First-principles data

Crystal & Space group & System & Method & Remark & Result \\
\hline
wurtzite-stannite Cu2HgGeS4 & Pmn21 & - & HSE06 with spin–orbit coupling & - & 900 K conductivity-to-relaxation-time ratio (undoped) 0.0041 ×10¹⁸ per Ω m s \\
Al3BP4 & P-4m2 & - & hybrid DFT (HSE06) & - & theoretical energy gap 1.74 eV \\
triclinic TiSn$_{4}$O$_{10}$ & P$\bar{1}$, no. 2 & CB electrons & r2SCAN with spin–orbit coupling & - & Seebeck coefficient α for a doping density of 1e+18/cm³ at 300 K -591 uV/K; Seebeck coefficient α for a doping density of 1e+19/cm³ at 300 K -394 uV/K; Seebeck coefficient α for a doping density of 1e+20/cm³ at 300 K -205 uV/K; Seebeck coefficient α for a doping density of 1e+21/cm³ at 300 K -59 uV/K \\
Sr4N2HI & R-3m & - & PBE0+SOC & - & second-order elastic constant C$_{33}$ 69.74 GPa; second-order elastic constant C$_{44}$ 23.49 GPa; ν$_{H}$ 0.231; polycrystalline longitudinal elastic wave velocity v$_{l}$ 4.272 km/s; transverse acoustic velocity v$_{T}$ in polycrystalline form 2.528 km/s; Debye temperature (elastic) 291.9 K \\
monoclinic Cd$_{2}$ScPd$_{2}$ & C2/m, no. 12 & - & MACE-MPA-0 (machine-learned potential) & doubtful: the cell is unstable against strain in DFT & bulk modulus 84 GPa \\
orthorhombic Sc$_{3}$SiSe$_{2}$ & Immm, no. 71 & - & DFT (r2SCAN) & - & reflectance at a wavelength of 450 nm 37 %; reflectance at a wavelength of 550 nm 37 %; reflectance at a wavelength of 633 nm 39 %; reflectance at a wavelength of 650 nm 39 % \\
Zr3Pd4Sb4 & Pm & - & DFT (r2SCAN) & - & elastic constant C$_{46}$ 1.7 GPa \\
CaMg2S3 & P-3m1 & - & MACE-MPA-0+D3(BJ) (machine-learned potential) & - & lowest q = 0 optical phonon frequency ν$_{opt}$ (minus sign if imaginary) 129.8 cm-1 \\
Ca2InGe2 & P4/mbm & - & DFT (r2SCAN) & - & spectral extent of optical hyperbolicity 0.16 eV; mean imaginary dielectric constant ε₂ due to interband transitions at wavelengths of 800 to 2500 nm 26 \\
tetragonal Ti$_{2}$CoRh & P4/mmm, no. 123 & - & DFT (r2SCAN) & - & real part of the dielectric constant at a wavelength of 633 nm 10; absorptive part ε$_{2}$ of the complex permittivity for 633 nm light 18 \\
monoclinic NaGa$_{5}$I$_{6}$ & C2/m, no. 12 & - & r2SCAN+rVV10 & - & convex hull distance ΔE$_{hull}$ 102 meV/atom; energy of cohesion 2.55 eV/atom; mass per unit volume 4.58 g cm⁻³; formation energy with SOC -0.454 eV/atom \\
cubic yttria & Ia$\bar{3}$, no. 206 & F$_{\mathrm{O}}$-H$_{\mathrm{i}}$ associate & hybrid DFT (HSE06) & - & E$_{b}$ (> 0 is attractive) for (F$_{\mathrm{O}}$-H$_{\mathrm{i}}$) (q = +2) from F$_{\mathrm{O}}$ (q = +1) + H$_{\mathrm{i}}$ (q = +1) -0.25 eV; E$_{b}$ (> 0 is attractive) for (F$_{\mathrm{O}}$-H$_{\mathrm{i}}$) (q = 0) from F$_{\mathrm{O}}$ (q = +1) + H$_{\mathrm{i}}$ (q = -1) 0.42 eV; E$_{b}$ (> 0 is attractive) for (F$_{\mathrm{O}}$-H$_{\mathrm{i}}$) (q = -1) from F$_{\mathrm{O}}$ (q = 0) + H$_{\mathrm{i}}$ (q = -1) 0.14 eV; E$_{b}$ (> 0 is attractive) for (F$_{\mathrm{O}}$-H$_{\mathrm{i}}$) (q = -2) from F$_{\mathrm{O}}$ (q = -1) + H$_{\mathrm{i}}$ (q = -1) -0.28 eV \\
monoclinic Ni$_{8}$Ga$_{2}$Sb & C2/m, no. 12 & - & DFT (r2SCAN) & - & average Bader volume per Ni atom 11.3 Å3; average Bader volume per Ga atom 11.4 Å3; average Bader volume per Sb atom 16.2 Å3 \\
cubic CsNpS$_{3}$ & Pm$\bar{3}$m, no. 221 & - & r2SCAN+rVV10 & - & magnetization M 0.40 μB per atom \\
orthorhombic Y$_{2}$In$_{5}$Sn & Pbam, no. 55 & - & hybrid DFT (HSE06) & - & N(E) within ~0.4 eV of E$_{F}$ 0.373 states/eV per atom \\
monoclinic ZrCrTa$_{2}$C$_{4}$ & C2/m, no. 12 & - & r2SCAN+rVV10 & - & magnetization M 0.30 μB per atom \\